According to DFT (r2SCAN), GaAl2P3 in #44 (temperature: 300) has a lattice thermal conductivity along the most conductive direction at 300 K (BTE, r2SCAN) of 53.84 W/m-K, an average LTC at 300 K excluding isotope scattering, from r2SCAN Boltzmann transport calculations of 46.88 W/m-K, a four-phonon contribution to the total scattering rate of heat-carrying phonons at 300 K (BTE, r2SCAN) of 5.2 %, a phonon mean free path at 50% cumulative lattice thermal conductivity at 300 K (BTE, r2SCAN) of 309.4 nm, a r2SCAN phonon thermal conductivity in the a direction at 300 K from Boltzmann transport theory of 53.84 W/m-K and a BTE-calculated b-direction phonon thermal conductivity κ_ph at 300 K in r2SCAN of 41.02 W/m-K. According to hybrid DFT (HSE06), LaPdIrO6 in #163 has a largest sphere-integrated Ir moment magnitude of 0.89 μ_B and a largest sphere-integrated O moment magnitude of 0.11 μ_B. According to r2SCAN+rVV10, BiSc4Te3 in #139 has a mean Bader atomic volume of bismuth of 39.8 Å3, a mean Bader atomic volume of scandium of 12.6 Å3 and a mean Bader atomic volume of tellurium of 38.1 Å3. According to r2SCAN+rVV10, amorphous In14Ge11Te75 (remark: a learned potential made the glass) has a density of 5.640 g/cm3, a Young modulus of 22.223 GPa, a mean coordination number of 2.850, a bond length (mean) of 2.802 Å and an energy of formation from the elements of -0.058 eV per atom. At the DFT (r2SCAN) level, SrB2PtO6 in #148 shows a V/N of 12 Å^3/atom. At the r2SCAN+rVV10 level, GaAl3Sb4 in #215 shows a bulk modulus of 57 GPa. According to r2SCAN+rVV10, AgInCl5 in #15 has an energy above the ground-state hull of 61 meV per atom, an energy of cohesion of 2.79 eV per atom and a density of 3.67 g/cm3. At the the Boltzmann equation for a metal (on r2SCAN's electron-phonon coupling, with PBEsol's spin-orbit correction) level, CaTa2Ru3 in #123 shows an electron MFP at 300 K (r²SCAN, incl. SOC correction if any) of 21.4 nm, a resistivity due to phonon scattering at 300 K, calculated with the r2SCAN functional and any correction for spin-orbit interaction of 29.99 μΩ-cm, a r2SCAN resistivity of a square wire of width 8 nm at 300 K, including any spin-orbit correction of 73.8 μΩ-cm, a Drude transport lifetime τ_tr at T = 300 K of 40.29 fs, a ρ_max/ρ_min over directions (r2SCAN, SOC-corrected where applicable) of 1.04 and a minimum over directions of the phonon-limited resistivity ρ at 300 K (r2SCAN, with SOC correction if any) of 29.28 μΩ-cm. At the r2SCAN+U level, MnFeO3 in #73 (remark: the magnetic order is undecided) shows a site magnetic moment (max.) of 3.98 μ_B, a saturation magnetisation μ_0M_s of 0.00 T and an E(lowest non-FM order) − E(FM) of -71 meV per magnetic atom. According to DFT (r2SCAN), Cu4Si in #87 ([001] axis strained uniaxially by +0.75%) has a frequency of the lowest Γ-point optical mode (negative values denote imaginary frequencies) of 131.1 cm⁻¹. According to DFT (r2SCAN), Mo3CrB4 in #44 has a maximum spin moment within an atomic sphere of 1.55 μ_B. According to DFT (r2SCAN), a dilute Ge solute in TiFeP in Pnma (remark: it replaces P) has an enthalpy of dissolution per solute atom at saturation of 0.09 eV and a ΔV on adding the solute of 5.1 Å³ per solute atom. At the DFT (r2SCAN) level, TaOBr3 (tantalum(V) oxybromide) in #84 shows a shear modulus G of 8 GPa and a Young modulus of 21 GPa. At the PET-MAD-S 1.6 (machine-learned potential) level, Pd3In in #221 shows a frequency of the lowest Γ-point optical mode (negative values denote imaginary frequencies) of 121.5 cm⁻¹. At the DFT (r2SCAN) level, Mg4RhPtSi2 in #187 shows a calculated energy gap of 0.0 eV. At the DFT (r2SCAN) level, Sc2Se2S in #12 shows an energy above the ground-state hull of 8 meV per atom, an energy of cohesion of 5.25 eV per atom and a density of 4.01 g/cm3. According to r2SCAN + SOC, electrons in In7GaO12 in C2/c has a thermoelectric power at 900 K and a carrier density of 1e+18 cm⁻³ of -438 uV/K, a thermoelectric power at 900 K and a carrier density of 1e+19 cm⁻³ of -245 uV/K and a thermoelectric power at 900 K and a carrier density of 1e+20 cm⁻³ of -90 uV/K. According to DFT (r2SCAN), Cr3Si-type Mo3Al has an a-axis lattice constant of 4.954 Å. Measurements on Mo3Al (Pm-3n) find a = 4.95 Å (A15). According to DFT (r2SCAN), As substituting for Pd in pyrite-type PdN2 in Pa-3 (6.25% As) has an a-axis lattice constant of 4.987 Å and a ΔV_atom/V_atom of -4.004 %. At the DFT (r2SCAN) level, MgAg3Zn in C2/c shows an unscreened free-electron (Drude) plasma energy of 7.95 eV, a smallest eigenvalue of the unscreened plasma frequency tensor of 7.00 eV, a lowest plasmon excitation energy of 8.06 eV, a −Re(ε)/Im(ε) at a wavelength of 633 nm of 2.3, an α_s (opaque sample) of 17 % and a luminous transmittance of a 10 nm thick film of 40 %. At the r2SCAN+U level, MgNiPdO4 in #74 (600 K) shows a κ_lat of 15 W/m-K, an isotopically pure κ_ph of 15 W/m-K, a lattice thermal conductivity κ_L for 100 nm grains of 8.0 W/m-K, a phonon thermal diffusivity of 4.3 mm²/s, an isochoric heat capacity per unit volume of 3.51 MJ/(m³ K) and an anharmonic phonon line width in % of frequency (heat-capacity-weighted average) of 1.7. According to DD-RSH-CAM, ruthenium on the barium site in tetragonal barium titanium oxide (remark: further charges may be stable; By its imaginary polar vibration the perfect crystal would distort at 0 K, and these numbers are for the undistorted form) has a zero-phonon line (ZPL) for hole capture at q = 0 of 2.80 eV, a reorganization energy for hole capture by the q = 0 defect of 1.00 eV, a mean phonon energy of the q → q + 1 hole-capture transition with q = 0 of 67 meV, a S (Huang–Rhys, lower bound) for h⁺ capture at q = 0 of 14.8, a classical nonradiative hole-trapping barrier (defect charge 0 before capture) of 0.81 eV and a free-to-bound emission peak (radiative hole capture, initial q = 0) of 1.80 eV. At the r2SCAN+rVV10 level, C4H2O4Pb in #14 shows a shear modulus G of 12.4 GPa, a Young modulus of 31.2 GPa, a Poisson coefficient of 0.26, a density of 4.18 g/cm3, a bulk modulus B of 21.1 GPa and an A_U of 0.53. According to r2SCAN+rVV10, amorphous Nb53Ta47 oxide (remark: a learned potential made the glass; the cells have voids) has a minimum thermal conductivity κ_min at 300 K from the Cahill model of 0.74 W/m-K, a glass-limit thermal conductivity from Cahill's formula for T ≫ Θ_D of 0.79 W/m-K, a P-wave velocity V_P of 3.99 km/s and a transverse sound velocity of 2.27 km/s.